r2SCAN+rVV10 gives MgTlP in R-3m, rhombohedral an interband contribution to ε2 at 0.5 eV of 0.00, an interband contribution to ε2 at 0.75 eV of 0.16, an interband contribution to ε2 at 1 eV of 0.14, an interband contribution to ε2 at 1.25 eV of 0.27, an interband contribution to ε2 at 1.5 eV of 0.82 and an interband contribution to ε2 at 2 eV of 5.6.
r2SCAN meta-GGA predicts that ψ-Au3In2 has an interband contribution to ε2 at 3 eV of 7.4 and an interband contribution to ε2 at 5 eV of 3.6.